{"compound": "LiSbSeS", "space_group": "Cc", "method": "r²SCAN", "r2SCAN gap without the coupling [eV]": 0.26}
{"compound": "KUSbO6", "space_group": "Ima2", "method": "r²SCAN", "r2SCAN gap without the coupling [eV]": 2.05}
{"compound": "cryolite-type K₃YF₆", "space_group": "P2₁/c", "method": "r²SCAN", "r2SCAN gap without the coupling [eV]": 7.41}
{"compound": "La₂BiRhO₆", "space_group": "P2₁/c", "method": "r²SCAN", "r2SCAN gap without the coupling [eV]": 1.46}
{"compound": "C₁₈H₁₀N₄", "space_group": "C2/c", "method": "r²SCAN", "r2SCAN gap without the coupling [eV]": 3.27}
{"compound": "Ca₃(SO₄)₃·2H₂O", "space_group": "C2", "method": "r²SCAN", "r2SCAN gap without the coupling [eV]": 6.68}
{"compound": "Ca₂SiO₄", "space_group": "C2/c", "method": "r²SCAN", "r2SCAN gap without the coupling [eV]": 5.00}
{"compound": "CH6LiN5O5", "space_group": "P21/c", "method": "r²SCAN", "r2SCAN gap without the coupling [eV]": 3.57}
{"compound": "CsKU₂O₇", "space_group": "P4/mmm", "method": "r²SCAN", "r2SCAN gap without the coupling [eV]": 1.87}
{"compound": "Na₂RhF₅", "space_group": "Cmcm", "method": "r²SCAN", "r2SCAN gap without the coupling [eV]": 1.05}
{"compound": "Ag₂MgSnTe₄", "space_group": "I4̄", "method": "r²SCAN", "r2SCAN gap without the coupling [eV]": 0.67}